Simulation summary

Crystal  Space group  System  Method  Remark  Result
aluminum niobate (AlNbO4)  Pbcn  negative charge carriers (e⁻)  HSE06 + SOC  -  Seebeck coefficient at 900 K (doping 1e+18 per cm³) -752 μV/K; Seebeck coefficient at 900 K (doping 1e+19 per cm³) -554 μV/K; Seebeck coefficient at 900 K (doping 1e+20 per cm³) -356 μV/K; Seebeck coefficient at 900 K (doping 1e+21 per cm³) -171 μV/K
Sc3YO6  P21/m  negative charge carriers (e⁻)  r2SCAN + SOC  -  Seebeck coefficient at 900 K (doping 1e+18 per cm³) -642 μV/K; Seebeck coefficient at 900 K (doping 1e+19 per cm³) -444 μV/K; Seebeck coefficient at 900 K (doping 1e+20 per cm³) -248 μV/K; Seebeck coefficient at 900 K (doping 1e+21 per cm³) -74 μV/K
NbSe2Br2  P-1  p-type carriers  HSE06 + SOC  -  Seebeck coefficient at 900 K (doping 1e+18 per cm³) 735 μV/K; Seebeck coefficient at 900 K (doping 1e+19 per cm³) 537 μV/K; Seebeck coefficient at 900 K (doping 1e+20 per cm³) 338 μV/K; Seebeck coefficient at 900 K (doping 1e+21 per cm³) 139 μV/K
KSrAsO4·8H2O  I41md  p-type carriers  HSE06 + SOC  The holes are so heavy that they may hop rather than move in bands, which the calculation assumes  Seebeck coefficient at 900 K (doping 1e+18 per cm³) 829 μV/K; Seebeck coefficient at 900 K (doping 1e+19 per cm³) 631 μV/K; Seebeck coefficient at 900 K (doping 1e+20 per cm³) 432 μV/K; Seebeck coefficient at 900 K (doping 1e+21 per cm³) 232 μV/K
CuGaSeS  I212121  holes  HSE06 + SOC  -  Seebeck coefficient at 900 K (doping 1e+18 per cm³) 722 μV/K; Seebeck coefficient at 900 K (doping 1e+19 per cm³) 524 μV/K; Seebeck coefficient at 900 K (doping 1e+20 per cm³) 330 μV/K; Seebeck coefficient at 900 K (doping 1e+21 per cm³) 161 μV/K
KAs4O6I  P6/mmm  negative charge carriers (e⁻)  HSE06 + SOC  -  Seebeck coefficient at 900 K (doping 1e+18 per cm³) -678 μV/K; Seebeck coefficient at 900 K (doping 1e+19 per cm³) -480 μV/K; Seebeck coefficient at 900 K (doping 1e+20 per cm³) -288 μV/K; Seebeck coefficient at 900 K (doping 1e+21 per cm³) -123 μV/K
scandium(III) telluride (Sc2Te3)  C2/m  p-type carriers  HSE06 + SOC  -  Seebeck coefficient at 900 K (doping 1e+18 per cm³) 9 μV/K; Seebeck coefficient at 900 K (doping 1e+19 per cm³) 86 μV/K; Seebeck coefficient at 900 K (doping 1e+20 per cm³) 138 μV/K
PbSnTe2  R3m  electrons  HSE06 + SOC  -  Seebeck coefficient at 900 K (doping 1e+18 per cm³) -56 μV/K; Seebeck coefficient at 900 K (doping 1e+19 per cm³) -96 μV/K; Seebeck coefficient at 900 K (doping 1e+20 per cm³) -195 μV/K; Seebeck coefficient at 900 K (doping 1e+21 per cm³) -82 μV/K